{"compound": "Ba4Pt2Ga3", "space_group": "C2/m", "method": "r2SCAN meta-GGA", "volume-normalised absorption cross-section of a small spherical particle in water over 400–700 nm [μm²/μm³]": 26, "volume-normalised absorption cross-section of a small spherical particle in water over 700–1350 nm [μm²/μm³]": 6.6}
{"compound": "Sr2Pd2Sn", "space_group": "Fdd2", "method": "r2SCAN meta-GGA", "volume-normalised absorption cross-section of a small spherical particle in water over 400–700 nm [μm²/μm³]": 26, "volume-normalised absorption cross-section of a small spherical particle in water over 700–1350 nm [μm²/μm³]": 4.4}
{"compound": "Ta2Co2Rh", "space_group": "P4/mbm", "method": "r2SCAN meta-GGA", "volume-normalised absorption cross-section of a small spherical particle in water over 400–700 nm [μm²/μm³]": 9.3, "volume-normalised absorption cross-section of a small spherical particle in water over 700–1350 nm [μm²/μm³]": 4.1}
{"compound": "FeNi3", "space_group": "Pmmn", "method": "r2SCAN meta-GGA", "volume-normalised absorption cross-section of a small spherical particle in water over 400–700 nm [μm²/μm³]": 11, "volume-normalised absorption cross-section of a small spherical particle in water over 700–1350 nm [μm²/μm³]": 4.0}
{"compound": "ZrSnBi", "space_group": "P4/nmm", "method": "r²SCAN+rVV10", "volume-normalised absorption cross-section of a small spherical particle in water over 400–700 nm [μm²/μm³]": 8.8, "volume-normalised absorption cross-section of a small spherical particle in water over 700–1350 nm [μm²/μm³]": 5.2}
{"compound": "Pd6Zn2B", "space_group": "Fm-3m", "method": "r2SCAN meta-GGA", "volume-normalised absorption cross-section of a small spherical particle in water over 400–700 nm [μm²/μm³]": 19, "volume-normalised absorption cross-section of a small spherical particle in water over 700–1350 nm [μm²/μm³]": 3.2}
{"compound": "HoCu4Al8", "space_group": "I4/mmm", "method": "r2SCAN meta-GGA", "volume-normalised absorption cross-section of a small spherical particle in water over 400–700 nm [μm²/μm³]": 8.9, "volume-normalised absorption cross-section of a small spherical particle in water over 700–1350 nm [μm²/μm³]": 3.3}
{"compound": "Ca4MgZn2", "space_group": "R-3m", "method": "r2SCAN meta-GGA", "volume-normalised absorption cross-section of a small spherical particle in water over 400–700 nm [μm²/μm³]": 37, "volume-normalised absorption cross-section of a small spherical particle in water over 700–1350 nm [μm²/μm³]": 6.1}
{"compound": "Nb6RuPd", "space_group": "I4/mmm", "method": "r2SCAN meta-GGA", "volume-normalised absorption cross-section of a small spherical particle in water over 400–700 nm [μm²/μm³]": 11, "volume-normalised absorption cross-section of a small spherical particle in water over 700–1350 nm [μm²/μm³]": 2.6}
{"compound": "ScNi7", "space_group": "Fm-3m", "method": "r2SCAN meta-GGA", "volume-normalised absorption cross-section of a small spherical particle in water over 400–700 nm [μm²/μm³]": 18, "volume-normalised absorption cross-section of a small spherical particle in water over 700–1350 nm [μm²/μm³]": 4.0}
{"compound": "Ba3Cu2Ge4", "space_group": "C2/m", "method": "r2SCAN meta-GGA", "volume-normalised absorption cross-section of a small spherical particle in water over 400–700 nm [μm²/μm³]": 16, "volume-normalised absorption cross-section of a small spherical particle in water over 700–1350 nm [μm²/μm³]": 6.8}
{"compound": "Rb3Ag2PbCl9", "space_group": "P-3m1", "method": "r²SCAN+rVV10", "volume-normalised absorption cross-section of a small spherical particle in water over 400–700 nm [μm²/μm³]": 9.8, "volume-normalised absorption cross-section of a small spherical particle in water over 700–1350 nm [μm²/μm³]": 26}
{"compound": "Sc3Zr5N8", "space_group": "R-3m", "method": "r2SCAN meta-GGA", "volume-normalised absorption cross-section of a small spherical particle in water over 400–700 nm [μm²/μm³]": 50, "volume-normalised absorption cross-section of a small spherical particle in water over 700–1350 nm [μm²/μm³]": 1.8}
{"compound": "LaCoN", "space_group": "P4_2/mmc", "method": "r2SCAN meta-GGA", "volume-normalised absorption cross-section of a small spherical particle in water over 400–700 nm [μm²/μm³]": 20, "volume-normalised absorption cross-section of a small spherical particle in water over 700–1350 nm [μm²/μm³]": 6.7}
{"compound": "Ca3Zn4P2", "space_group": "P-62m", "method": "r2SCAN meta-GGA", "volume-normalised absorption cross-section of a small spherical particle in water over 400–700 nm [μm²/μm³]": 12, "volume-normalised absorption cross-section of a small spherical particle in water over 700–1350 nm [μm²/μm³]": 2.5}
{"compound": "HfTiCAs", "space_group": "P-3m1", "method": "r2SCAN meta-GGA", "volume-normalised absorption cross-section of a small spherical particle in water over 400–700 nm [μm²/μm³]": 12, "volume-normalised absorption cross-section of a small spherical particle in water over 700–1350 nm [μm²/μm³]": 7.1}
{"compound": "Y3NiAl3Ge2", "space_group": "P-62m", "method": "r2SCAN meta-GGA", "volume-normalised absorption cross-section of a small spherical particle in water over 400–700 nm [μm²/μm³]": 11, "volume-normalised absorption cross-section of a small spherical particle in water over 700–1350 nm [μm²/μm³]": 4.1}
{"compound": "Pd8In2S", "space_group": "Immm", "method": "r2SCAN meta-GGA", "volume-normalised absorption cross-section of a small spherical particle in water over 400–700 nm [μm²/μm³]": 19, "volume-normalised absorption cross-section of a small spherical particle in water over 700–1350 nm [μm²/μm³]": 5.3}
{"compound": "MgNiRuSi", "space_group": "F-43m", "method": "r2SCAN meta-GGA", "volume-normalised absorption cross-section of a small spherical particle in water over 400–700 nm [μm²/μm³]": 18, "volume-normalised absorption cross-section of a small spherical particle in water over 700–1350 nm [μm²/μm³]": 6.5}
{"compound": "Sc2Zr3", "space_group": "R-3m", "method": "r2SCAN meta-GGA", "volume-normalised absorption cross-section of a small spherical particle in water over 400–700 nm [μm²/μm³]": 17, "volume-normalised absorption cross-section of a small spherical particle in water over 700–1350 nm [μm²/μm³]": 5.4}
{"compound": "MgAg2Au", "space_group": "P4/mmm", "method": "r2SCAN meta-GGA", "volume-normalised absorption cross-section of a small spherical particle in water over 400–700 nm [μm²/μm³]": 31, "volume-normalised absorption cross-section of a small spherical particle in water over 700–1350 nm [μm²/μm³]": 1.7}
{"compound": "PtCu3", "space_group": "I4/mmm", "method": "r2SCAN meta-GGA", "volume-normalised absorption cross-section of a small spherical particle in water over 400–700 nm [μm²/μm³]": 19, "volume-normalised absorption cross-section of a small spherical particle in water over 700–1350 nm [μm²/μm³]": 3.9}
{"compound": "Ag5Au2Ga2", "space_group": "C2/m", "method": "r2SCAN meta-GGA", "volume-normalised absorption cross-section of a small spherical particle in water over 400–700 nm [μm²/μm³]": 25, "volume-normalised absorption cross-section of a small spherical particle in water over 700–1350 nm [μm²/μm³]": 2.4}
{"compound": "CaBi2TaO8", "space_group": "Cmmm", "method": "r2SCAN meta-GGA", "volume-normalised absorption cross-section of a small spherical particle in water over 400–700 nm [μm²/μm³]": 6.1, "volume-normalised absorption cross-section of a small spherical particle in water over 700–1350 nm [μm²/μm³]": 12}